Calculated properties

CrSiAsO in Pmc2_1 (at 300 kelvin) was studied in r2SCAN meta-GGA, where its cubic anharmonicity of the forces at classical thermal amplitudes as a percentage of the harmonic term equals 18, its 100 × τ_4ph⁻¹/τ_total⁻¹ for heat-carrying modes equals 8 and its wave-like tunneling share of κ_L in percent equals 11. Within r2SCAN+rVV10, BaRh4Bi12 in Im-3 is found to have an enthalpy of formation of -0.32 eV atom⁻¹. Within PET-OMat-S (machine-learned potential), Pt2Pd3Cu intermetallic in P4/mmm is found to have a min. optical phonon freq. at Γ (imag. as negative) of 58.54 cm-1. Within r2SCAN meta-GGA, Zr2Fe2In in Cmmm is found to have a mean Bader charge on zirconium atoms of 1.32 e, a mean Bader charge on iron atoms of -0.94 e and a mean Bader charge on indium atoms of -0.76 e. Hole-type charge carriers in ZnGe2F6 in C2/c was studied in HSE06 + SOC, where its largest ratio of power factor to scattering time at room temperature equals 6.8 ×10¹⁰ W/(m K² s), its largest ratio of power factor to scattering time at 600 K equals 14 ×10¹⁰ W/(m K² s) and its largest ratio of power factor to scattering time at 900 K equals 19 ×10¹⁰ W/(m K² s). Zn2(BO3)(OH) in P2_1 was studied in r2SCAN meta-GGA, where its max. polar LO freq. equals 3554 cm-1. ErYO2Br2 in P4mm was studied in r2SCAN+rVV10 shifted to the HSE06 gap, where its real part of the refractive index at 589 nm with the electric field perpendicular to c equals 2.05 and its index of refraction along c at a wavelength of 589 nm equals 1.95. Within r2SCAN+rVV10, Ba(SH)2 in P-3m1 (remark: has imaginary modes; without LO-TO splitting) is found to have a top zone-centre optical mode of 2673 cm-1. Ca2PtCu3Sn4 intermetallic in P-4m2 was studied in r2SCAN meta-GGA, where its density of states at the Fermi level with spin-orbit coupling equals 0.41 per eV per atom. Within r2SCAN meta-GGA, Ni4ZnSi in C2/m is found to have a bare intraband plasma frequency ħω_p of 5.35 eV, a smallest principal value of unscreened ħω_p of 5.11 eV, an energy of the lowest-lying plasmon of 18.71 eV, a plasmonic quality factor −ε_1/ε_2 at 633 nm of 0.56, a solar absorptance of an opaque sample of 36 % and a luminous transmittance of a 10 nm thick film of 35 %. O-site P (site 3 of 6) in cadmium indium oxide Cd3In2O6 in R3m (with 5.56% phosphorus) was studied in DFT (PBEsol) (remark: doubtful: the moment doesn't fit the electron count, so bands are partly filled on this k-mesh), where its theoretical E_LUMO − E_HOMO equals 0.000 eV. Within r2SCAN shifted to the HSE06 gap, the sodium yttrium indium sulfide NaYIn4S8 in R3m is found to have a theoretical energy difference ΔE (absorption onset minus band gap) of 0.37 eV, a threshold energy for direct absorption of 10 per micrometer of 3.07 eV, a coefficient of direct absorption for 589 nm light of 3.0 per μm and an ideal solar cell efficiency η (thickness L = 0.5 μm, direct absorption) of 24.3 %.